Compound  Space group  System  Theory  Transition level above valence band (+1/0) [eV]  Transition level below conduction band (+1/0) [eV]
YBS3O12  C2/c  Zr on Y's site  HSE06  4.43  3.14